First-principles data

The copper vacancy in 3R-CuO2Rh (in the growth that favours it most) was studied in r²SCAN with HSE06 band edges (remark: further charges may be stable), where its formation energy with the Fermi level at midgap equals 0.59 eV.
Te on Se's site in Ag2In2TeSe3 [C2] (site 4c at 0.25 0.27 0.74, in the growth that favours it most) was studied in r²SCAN+rVV10 with HSE06 band edges, where its formation energy with the Fermi level at midgap equals 0.03 eV.
As on Li's site in LiAsSe2 [Cc] (in the growth that favours it most) was studied in r²SCAN with HSE06 band edges (remark: further charges may be stable), where its formation energy with the Fermi level at midgap equals 0.59 eV.
Within r²SCAN+rVV10 with HSE06 band edges, a hydrogen interstitial in AcCl3 [No. 176] (in the growth that favours it most) is found to have a formation energy with the Fermi level at midgap of 2.17 eV.
Within r²SCAN with HSE06 band edges, zinc-site chromium in defect chalcopyrite Ga2S4Zn (in the growth that favours it most) is found to have a formation energy with the Fermi level at midgap of 0.96 eV.
Tellurium-site nitrogen in CdCu2GeS2Te2 [No. 5] (in the growth that favours it most) was studied in r²SCAN with HSE06 band edges, where its formation energy with the Fermi level at midgap equals 3.00 eV.
Within r²SCAN with HSE06 band edges, sulfur-site fluorine in Cu2HfSTe2 [No. 12] (in the growth that favours it most) is found to have a formation energy with the Fermi level at midgap of 1.40 eV.
The copper self-interstitial in chalcostibite CuS2Sb (in the growth that favours it most) was studied in r²SCAN+rVV10 with HSE06 band edges, where its formation energy with the Fermi level at midgap equals 1.11 eV.